Calculations on MgZnO2 [R3m] with MACE-MPA-0 (machine-learned potential) yield a unit cell volume (hexagonal axes) of 147.6 Å³ and a number of formula units Z of 3.